{"compound": "CsYCdSe3", "space_group": "Cmcm", "system": "vacancy on the Cd sublattice", "method": "HSE06", "remark": "further charges may be stable", "(+2/0) thermodynamic transition level above the valence band edge [eV]": 0.36, "(+2/0) thermodynamic transition level below the conduction band edge [eV]": 2.78, "(0/-2) thermodynamic transition level above the valence band edge [eV]": 1.05, "(0/-2) thermodynamic transition level below the conduction band edge [eV]": 2.09}
{"compound": "CuMg2GaSe4", "space_group": "I-42m", "system": "vacancy on the Se sublattice", "method": "HSE06", "(+2/0) thermodynamic transition level above the valence band edge [eV]": 0.85, "(+2/0) thermodynamic transition level below the conduction band edge [eV]": 1.36}
{"compound": "bixbyite In2O3", "space_group": "Ia-3", "system": "Ga on In's site next to N on O's site", "method": "r²SCAN", "remark": "the host may rearrange around Ga_In–N_O(+4)", "(+4/+3) thermodynamic transition level above the valence band edge [eV]": -0.29}
{"compound": "T2-MgAl2C2", "space_group": "P-3m1", "system": "Mg on Al's site", "method": "r2SCAN with HSE06 band edges", "remark": "further charges may be stable", "(0/-1) thermodynamic transition level above the valence band edge [eV]": 0.24, "(0/-1) thermodynamic transition level below the conduction band edge [eV]": 2.25}
{"compound": "Nb2O5 glass", "system": "holes trapped by the film itself, mean across sites", "method": "r²SCAN", "remark": "the same calculation in HSE06 failed its lab check; a learned potential made the glass", "(+2/+1) thermodynamic transition level above the valence band edge [eV]": 1.17, "(+1/0) thermodynamic transition level above the valence band edge [eV]": 0.45, "(+2/0) thermodynamic transition level above the valence band edge [eV]": 0.81}
{"compound": "hafnon (hafnium silicate)", "system": "P-for-Si substitution", "method": "HSE06", "remark": "some electrons of P_Si(-3) may be the host's own", "(-1/-3) thermodynamic transition level above the valence band edge [eV]": 6.49, "(-1/-3) thermodynamic transition level below the conduction band edge [eV]": 0.75}
{"compound": "La2Ti2SiO9", "space_group": "C2/m", "system": "vacancy on the La sublattice, on the 4i (0.11, 0, 0.69) site", "method": "r2SCAN with HSE06 band edges", "(+2/-1) thermodynamic transition level above the valence band edge [eV]": 1.51, "(+2/-1) thermodynamic transition level below the conduction band edge [eV]": 2.74, "(-1/-2) thermodynamic transition level above the valence band edge [eV]": 1.55, "(-1/-2) thermodynamic transition level below the conduction band edge [eV]": 2.70, "(-2/-3) thermodynamic transition level above the valence band edge [eV]": 1.67, "(-2/-3) thermodynamic transition level below the conduction band edge [eV]": 2.58}
{"compound": "SnGeS3", "space_group": "P2_1/c", "system": "Sb-for-Sn substitution", "method": "r2SCAN+rVV10 with HSE06 band edges", "remark": "further charges may be stable", "(+1/-3) thermodynamic transition level above the valence band edge [eV]": 1.34, "(+1/-3) thermodynamic transition level below the conduction band edge [eV]": 0.83}
{"compound": "Zn3WN4", "space_group": "Pmn2_1", "system": "interstitial W", "method": "HSE06", "(+3/+2) thermodynamic transition level above the valence band edge [eV]": 1.69, "(+3/+2) thermodynamic transition level below the conduction band edge [eV]": 2.16, "(+2/+1) thermodynamic transition level above the valence band edge [eV]": 2.15, "(+2/+1) thermodynamic transition level below the conduction band edge [eV]": 1.69, "(+1/0) thermodynamic transition level above the valence band edge [eV]": 2.71, "(+1/0) thermodynamic transition level below the conduction band edge [eV]": 1.13}
{"compound": "Ga2AlSb3", "space_group": "I-4m2", "system": "Mg-for-Al substitution", "method": "r2SCAN+rVV10 with HSE06 band edges", "(0/-1) thermodynamic transition level above the valence band edge [eV]": 0.02, "(0/-1) thermodynamic transition level below the conduction band edge [eV]": 1.16}
{"compound": "Ba5Se4S", "space_group": "Immm", "system": "F-for-Se substitution, crystallographic position 4j, x/a = 0.5, y/b = 0, z/c = 0.3", "method": "r2SCAN+rVV10 with HSE06 band edges", "(+1/0) thermodynamic transition level above the valence band edge [eV]": 2.80, "(+1/0) thermodynamic transition level below the conduction band edge [eV]": 0.04}
{"compound": "GaAl2P3", "space_group": "Cc", "system": "P vacancy, site 4a at 0.37 0.42 0.13", "method": "HSE06", "remark": "further charges may be stable", "(+3/+1) thermodynamic transition level above the valence band edge [eV]": 0.40, "(+3/+1) thermodynamic transition level below the conduction band edge [eV]": 1.89, "(+1/-1) thermodynamic transition level above the valence band edge [eV]": 1.46, "(+1/-1) thermodynamic transition level below the conduction band edge [eV]": 0.83}
{"compound": "Hf2ON2", "space_group": "I4/mmm", "system": "C-for-N substitution", "method": "r2SCAN with HSE06 band edges", "(+2/+1) thermodynamic transition level above the valence band edge [eV]": 0.11, "(+2/+1) thermodynamic transition level below the conduction band edge [eV]": 2.91, "(+1/0) thermodynamic transition level above the valence band edge [eV]": 0.52, "(+1/0) thermodynamic transition level below the conduction band edge [eV]": 2.51, "(0/-1) thermodynamic transition level above the valence band edge [eV]": 1.06, "(0/-1) thermodynamic transition level below the conduction band edge [eV]": 1.96}
{"compound": "orpiment (As2S3)", "space_group": "P21/c", "system": "interstitial S", "method": "r2SCAN+rVV10 with HSE06 band edges", "(+2/0) thermodynamic transition level above the valence band edge [eV]": 0.56, "(+2/0) thermodynamic transition level below the conduction band edge [eV]": 2.16, "(0/-2) thermodynamic transition level above the valence band edge [eV]": 2.04, "(0/-2) thermodynamic transition level below the conduction band edge [eV]": 0.68}
{"compound": "beta-Ga2O3", "space_group": "C2/m", "system": "Cl on O's site next to N on O's site", "method": "r²SCAN", "(+2/+1) thermodynamic transition level above the valence band edge [eV]": 0.23, "(+1/0) thermodynamic transition level above the valence band edge [eV]": 1.09}
{"compound": "Zn4TeSe3", "space_group": "R3m", "system": "Dy-for-Zn substitution, position 3a, x/a = 0, y/b = 0, z/c = 0.75", "method": "HSE06", "remark": "4f levels left out", "(+1/0) thermodynamic transition level above the valence band edge [eV]": 1.50, "(+1/0) thermodynamic transition level below the conduction band edge [eV]": 0.02}
{"compound": "LaSeF (lanthanum fluoride selenide)", "space_group": "P6_3/mmc", "system": "vacancy on the La sublattice", "method": "r2SCAN with HSE06 band edges", "(+2/+1) thermodynamic transition level above the valence band edge [eV]": 0.10, "(+2/+1) thermodynamic transition level below the conduction band edge [eV]": 2.53, "(+1/-3) thermodynamic transition level above the valence band edge [eV]": 0.98, "(+1/-3) thermodynamic transition level below the conduction band edge [eV]": 1.65}
{"compound": "Mg2CdSe3", "space_group": "Cc", "system": "Al-for-Mg substitution, position 4a, x/a = 0, y/b = 0.08, z/c = 0", "method": "r2SCAN+rVV10 with HSE06 band edges", "(+1/0) thermodynamic transition level above the valence band edge [eV]": 2.84, "(+1/0) thermodynamic transition level below the conduction band edge [eV]": 0.05}
{"compound": "CsNO2 (cesium nitrite)", "space_group": "P3_121", "system": "Cl-for-O substitution", "method": "HSE06", "(+1/0) thermodynamic transition level above the valence band edge [eV]": 0.61, "(+1/0) thermodynamic transition level below the conduction band edge [eV]": 3.68}
{"compound": "La2ZnPdO6", "space_group": "P21/c", "system": "Zr on La's site", "method": "HSE06", "remark": "further charges may be stable", "(+1/0) thermodynamic transition level above the valence band edge [eV]": 2.16, "(+1/0) thermodynamic transition level below the conduction band edge [eV]": 0.78}
{"compound": "4H-silicon carbide", "system": "antisite Si on the C sublattice paired with a F-for-C substitution", "method": "r²SCAN", "(+3/+1) thermodynamic transition level above the valence band edge [eV]": 0.14, "(+1/0) thermodynamic transition level above the valence band edge [eV]": 2.33, "(0/-1) thermodynamic transition level above the valence band edge [eV]": 2.67}
{"compound": "cubic scandium oxide", "space_group": "Ia-3", "system": "N-for-O substitution paired with an Al-for-Sc substitution", "method": "PBE0", "(+2/0) thermodynamic transition level above the valence band edge [eV]": 2.50, "(0/-1) thermodynamic transition level above the valence band edge [eV]": 2.84}
{"compound": "2H-aluminum nitride", "system": "Si-for-Al substitution paired with a Be-for-Al substitution", "method": "HSE06", "remark": "at or just beyond a band edge in HSE06", "(0/-2) thermodynamic transition level above the valence band edge [eV]": 5.96, "(0/-2) thermodynamic transition level below the conduction band edge [eV]": -0.36}
{"compound": "La3YO6", "space_group": "Ia-3", "system": "vacancy on the O sublattice", "method": "HSE06", "remark": "further charges may be stable", "(+2/+1) thermodynamic transition level above the valence band edge [eV]": 2.92, "(+2/+1) thermodynamic transition level below the conduction band edge [eV]": 1.61, "(+1/0) thermodynamic transition level above the valence band edge [eV]": 3.99, "(+1/0) thermodynamic transition level below the conduction band edge [eV]": 0.54}
{"compound": "La2GaN3", "space_group": "C2/c", "system": "Zr on La's site, site 8f at 0.24 0.21 0.85", "method": "HSE06", "remark": "further charges may be stable", "(+1/0) thermodynamic transition level above the valence band edge [eV]": 2.49, "(+1/0) thermodynamic transition level below the conduction band edge [eV]": 0.14}
{"compound": "HfZrO4 (HZO)", "space_group": "Pc", "system": "vacancy on the O sublattice paired with a Si-for-Hf substitution, ordered arrangement of the alloy atoms", "method": "HSE06", "(+2/0) thermodynamic transition level above the valence band edge [eV]": 4.13, "(+2/0) thermodynamic transition level below the conduction band edge [eV]": 1.45, "(0/-1) thermodynamic transition level above the valence band edge [eV]": 4.76, "(0/-1) thermodynamic transition level below the conduction band edge [eV]": 0.82, "(-1/-2) thermodynamic transition level above the valence band edge [eV]": 4.80, "(-1/-2) thermodynamic transition level below the conduction band edge [eV]": 0.78}
{"compound": "BN", "space_group": "F-43m", "system": "S on N's site next to interstitial H", "method": "r²SCAN", "remark": "S_N–H_i(+2) is lower with its parts further apart", "(+2/0) thermodynamic transition level above the valence band edge [eV]": 1.98}
{"compound": "Al2BiSb", "space_group": "I-42d", "system": "Fe on Al's site", "method": "r2SCAN+rVV10 with HSE06 band edges", "(0/-1) thermodynamic transition level above the valence band edge [eV]": 0.58, "(0/-1) thermodynamic transition level below the conduction band edge [eV]": 0.68}
{"compound": "sinoite (disilicon dinitride oxide)", "system": "vacancy on the N sublattice paired with antisite O on the N sublattice", "method": "r²SCAN", "(+2/0) thermodynamic transition level above the valence band edge [eV]": 1.30, "(0/-1) thermodynamic transition level above the valence band edge [eV]": 4.51, "(-1/-2) thermodynamic transition level above the valence band edge [eV]": 4.93}
{"compound": "KNaLaNbO5", "space_group": "P4/nmm", "system": "vacancy on the O sublattice, crystallographic position 8j, x/a = 0.02, y/b = 0.02, z/c = 0.68", "method": "HSE06", "remark": "further charges may be stable", "(+2/+1) thermodynamic transition level above the valence band edge [eV]": 3.61, "(+2/+1) thermodynamic transition level below the conduction band edge [eV]": 1.46, "(+1/0) thermodynamic transition level above the valence band edge [eV]": 3.95, "(+1/0) thermodynamic transition level below the conduction band edge [eV]": 1.12}
{"compound": "baddeleyite (zirconia)", "system": "Sc-for-Zr substitution paired with a Cl-for-O substitution", "method": "HSE06", "remark": "the host may rearrange around Cl_O–Sc_Zr(+4)", "(+4/+2) thermodynamic transition level above the valence band edge [eV]": 0.29, "(+4/+2) thermodynamic transition level below the conduction band edge [eV]": 4.91}
{"compound": "LaZnPO", "space_group": "P4/nmm", "system": "antisite P on the O sublattice", "method": "HSE06", "(+3/+1) thermodynamic transition level above the valence band edge [eV]": 0.66, "(+3/+1) thermodynamic transition level below the conduction band edge [eV]": 0.78, "(+1/-1) thermodynamic transition level above the valence band edge [eV]": 1.06, "(+1/-1) thermodynamic transition level below the conduction band edge [eV]": 0.38}